LaAu2Si2 (I4/mmm, #139) (element: Au) was studied in PBEsol, harmonic, where its ω_upper/ω_lower for the first phonon band gap (PBEsol, 1 if none) equals 1.1, its phonon zero-point energy (ZPE) with the PBEsol functional equals 29.8 meV/atom, its harmonic lattice entropy at 298 K from PBEsol phonons equals 188.5 J/(mol K), its mean vibration frequency ⟨ω⟩ of gold atoms with the PBEsol functional equals 91 cm^-1, its PBEsol ⟨F⟩ of Au equals 137 N/m and its single-axis r.m.s. vibration amplitude of gold at 0 K calculated with the PBEsol functional equals 0.0351 angstrom.
Os2AlSi (Fm-3m, #225) was studied in PBEsol, harmonic, where its ω_upper/ω_lower for the first phonon band gap (PBEsol, 1 if none) equals 1.45, its phonon zero-point energy (ZPE) with the PBEsol functional equals 42.6 meV/atom and its harmonic lattice entropy at 298 K from PBEsol phonons equals 109.2 J/(mol K).
LiCoNbSe4 (R3m, #160) was studied in PBEsol, harmonic, where its ω_upper/ω_lower for the first phonon band gap (PBEsol, 1 if none) equals 1.07, its phonon zero-point energy (ZPE) with the PBEsol functional equals 34.4 meV/atom and its harmonic lattice entropy at 298 K from PBEsol phonons equals 217.7 J/(mol K).
Sr2AlSbO6 (R-3, #148) (element: Sb) was studied in PBEsol, harmonic, where its ω_upper/ω_lower for the first phonon band gap (PBEsol, 1 if none) equals 1.04, its phonon zero-point energy (ZPE) with the PBEsol functional equals 62.4 meV/atom, its harmonic lattice entropy at 298 K from PBEsol phonons equals 207 J/(mol K), its mean vibration frequency ⟨ω⟩ of antimony atoms with the PBEsol functional equals 252 cm^-1 and its PBEsol ⟨F⟩ of Sb equals 605 N/m.
Cs2Pt3Se4 (Fmmm, #69) (element: Cs) was studied in PBEsol, harmonic, where its ω_upper/ω_lower for the first phonon band gap (PBEsol, 1 if none) equals 1.27, its phonon zero-point energy (ZPE) with the PBEsol functional equals 22.4 meV/atom, its harmonic lattice entropy at 298 K from PBEsol phonons equals 404.1 J/(mol K), its mean vibration frequency ⟨ω⟩ of cesium atoms with the PBEsol functional equals 49 cm^-1 and its PBEsol ⟨F⟩ of Cs equals 20 N/m.
Within PBEsol, harmonic, TlScAlF7 (Pm, #6) (element: Tl) is found to have an ω_upper/ω_lower for the first phonon band gap (PBEsol, 1 if none) of 1.04, a phonon zero-point energy (ZPE) with the PBEsol functional of 52.0 meV/atom, a harmonic lattice entropy at 298 K from PBEsol phonons of 270 J/(mol K), a mean vibration frequency ⟨ω⟩ of thallium atoms with the PBEsol functional of 44 cm^-1 and a PBEsol ⟨F⟩ of Tl of 32 N/m.
Within PBEsol, harmonic, tungsten digermanide (WGe2) (Pnma, #62) (element: Ge) is found to have an ω_upper/ω_lower for the first phonon band gap (PBEsol, 1 if none) of 1, a phonon zero-point energy (ZPE) with the PBEsol functional of 34.9 meV/atom, a harmonic lattice entropy at 298 K from PBEsol phonons of 89.1 J/(mol K), a mean vibration frequency ⟨ω⟩ of germanium atoms with the PBEsol functional of 203 cm^-1, a PBEsol ⟨F⟩ of Ge of 189 N/m and a single-axis r.m.s. vibration amplitude of germanium at 0 K calculated with the PBEsol functional of 0.0357 angstrom.
Within PBEsol, harmonic, half-Heusler hafnium nickel tin (HfNiSn) (F-43m, #216) (element: Sn) is found to have an ω_upper/ω_lower for the first phonon band gap (PBEsol, 1 if none) of 1.09, a phonon zero-point energy (ZPE) with the PBEsol functional of 30.6 meV/atom, a harmonic lattice entropy at 298 K from PBEsol phonons of 99.3 J/(mol K), a harmonic lattice specific heat at 298 K computed with the PBEsol functional of 70.5 J/(mol K), a mean vibration frequency ⟨ω⟩ of tin atoms with the PBEsol functional of 154 cm^-1 and a single-axis r.m.s. vibration amplitude of tin at 298 K calculated with the PBEsol functional of 0.064 angstrom.
rutile-type zirconia (ZrO2) was studied in PBEsol, harmonic, where its ω_upper/ω_lower for the first phonon band gap (PBEsol, 1 if none) equals 1, its phonon zero-point energy (ZPE) with the PBEsol functional equals 64.1 meV/atom, its harmonic lattice entropy at 298 K from PBEsol phonons equals 58.5 J/(mol K) and its harmonic lattice specific heat at 298 K computed with the PBEsol functional equals 58.2 J/(mol K). Measurements on ZrO2 (baddeleyite, P21/c) find a standard entropy of 50.4 J/(mol K) and a heat capacity of 56.1 J/(mol K) (298 K).
NaFeF6 (R-3) was studied in PBEsol, harmonic, where its ω_upper/ω_lower for the first phonon band gap (PBEsol, 1 if none) equals 1.65, its phonon zero-point energy (ZPE) with the PBEsol functional equals 55.6 meV/atom, its harmonic lattice entropy at 298 K from PBEsol phonons equals 221.6 J/(mol K) and its harmonic lattice specific heat at 298 K computed with the PBEsol functional equals 161.6 J/(mol K).
Within PBEsol, harmonic, CsNaPO3F (P2_1/m, #11) is found to have an ω_upper/ω_lower for the first phonon band gap (PBEsol, 1 if none) of 1.16, a phonon zero-point energy (ZPE) with the PBEsol functional of 67.2 meV/atom and a harmonic lattice entropy at 298 K from PBEsol phonons of 196.7 J/(mol K).
K4TeSe2 (R-3m) (element: K) was studied in PBEsol, harmonic, where its ω_upper/ω_lower for the first phonon band gap (PBEsol, 1 if none) equals 1, its phonon zero-point energy (ZPE) with the PBEsol functional equals 18.4 meV/atom, its harmonic lattice entropy at 298 K from PBEsol phonons equals 319.2 J/(mol K), its harmonic lattice specific heat at 298 K computed with the PBEsol functional equals 170.8 J/(mol K), its mean vibration frequency ⟨ω⟩ of potassium atoms with the PBEsol functional equals 107 cm^-1 and its single-axis r.m.s. vibration amplitude of potassium at 298 K calculated with the PBEsol functional equals 0.166 angstrom.
Within PBEsol, harmonic, LiPd2Sb (Fm-3m, #225) (element: Sb) is found to have an ω_upper/ω_lower for the first phonon band gap (PBEsol, 1 if none) of 1.31, a phonon zero-point energy (ZPE) with the PBEsol functional of 30.7 meV/atom, a harmonic lattice entropy at 298 K from PBEsol phonons of 149.6 J/(mol K), a mean vibration frequency ⟨ω⟩ of antimony atoms with the PBEsol functional of 133 cm^-1, a PBEsol ⟨F⟩ of Sb of 145 N/m and a single-axis r.m.s. vibration amplitude of antimony at 0 K calculated with the PBEsol functional of 0.0378 angstrom.
Within PBEsol, harmonic, OsBeGe (Fdd2, #43) (element: Ge) is found to have an ω_upper/ω_lower for the first phonon band gap (PBEsol, 1 if none) of 1.06, a phonon zero-point energy (ZPE) with the PBEsol functional of 49.8 meV/atom, a harmonic lattice entropy at 298 K from PBEsol phonons of 72.6 J/(mol K), a mean vibration frequency ⟨ω⟩ of germanium atoms with the PBEsol functional of 218 cm^-1, a PBEsol ⟨F⟩ of Ge of 230 N/m and a single-axis r.m.s. vibration amplitude of germanium at 0 K calculated with the PBEsol functional of 0.0349 angstrom.
PdGeS (P2_13, #198) was studied in PBEsol, harmonic, where its ω_upper/ω_lower for the first phonon band gap (PBEsol, 1 if none) equals 1.05, its phonon zero-point energy (ZPE) with the PBEsol functional equals 39.7 meV/atom and its harmonic lattice entropy at 298 K from PBEsol phonons equals 83.1 J/(mol K).
ZrGeSb (P4/nmm, #129) (element: Sb) was studied in PBEsol, harmonic, where its ω_upper/ω_lower for the first phonon band gap (PBEsol, 1 if none) equals 1.04, its phonon zero-point energy (ZPE) with the PBEsol functional equals 28.7 meV/atom, its harmonic lattice entropy at 298 K from PBEsol phonons equals 102.6 J/(mol K), its mean vibration frequency ⟨ω⟩ of antimony atoms with the PBEsol functional equals 125 cm^-1, its PBEsol ⟨F⟩ of Sb equals 122 N/m and its single-axis r.m.s. vibration amplitude of antimony at 0 K calculated with the PBEsol functional equals 0.0349 angstrom.